Simulation summary

1. zinc monoselenide (ZnSe) in R3m, (11-20) face, ZnSe-terminated, with ZnSe beneath, from the bulk band edges: hybrid DFT (HSE06) surface ionization energy 6.29 eV [lab value: ZnSe (F-43m): surface ionisation energy 6.82 eV (vacuum-cleaved surface)]
2. (001) GaLaSe2 surface in Cmcm, 8.4 Å thin film: TASK surface ionization energy 3.43 eV
3. (112) AlSr2BaO4F surface in I4/mcm, terminated by a half layer of Al2F2, with O beneath, from the bulk band edges: hybrid DFT (HSE06) surface ionization energy 5.66 eV
4. magnesium indium selenide (MgIn2Se4) in I-42m, (101) face, 15.5 Å thin film: DFT (r2SCAN) surface ionization energy 6.17 eV
5. Ag2W2O7 in P-1, (010) surface, ending in half a plane of O over O, from the bulk band edges: DFT (r2SCAN) surface ionization energy 7.55 eV
6. (110) chalcopyrite zinc tin nitride surface, ZnSnN2-terminated, with ZnSnN2 beneath, from the bulk band edges: hybrid DFT (HSE06) surface ionization energy 6.09 eV
7. (10-1) LaAsO3 surface in P21/m, As-terminated, with 2 O beneath, from the bulk band edges: DFT (r2SCAN) surface ionization energy 5.76 eV
8. (010) MgSrH4 surface in Cmc21, 13.3 Å thin film: PBEsol+D3(BJ) surface ionization energy 4.76 eV
9. (0001) SiAsTe3 surface in R-3, terminated by 3 Te, with Si beneath, from the bulk band edges: r2SCAN+rVV10 surface ionization energy 4.82 eV
10. (10-1) high-barium disilicate surface, terminated by O (out of SiO), with Ba, a half layer of O, Si (out of SiO) and O beneath, from the bulk band edges: DFT (r2SCAN) surface ionization energy 5.81 eV
11. (001) Pt2BaS3 surface in P41212, terminated by BaS2 (out of BaS3), with 2 Pt beneath, from the bulk band edges: DFT (r2SCAN) surface ionization energy 3.79 eV
12. (100) ordered Hg0.5Zn0.5S surface in Pmc21, HgS-terminated, with ZnS beneath, from the bulk band edges: hybrid DFT (HSE06) surface ionization energy 6.16 eV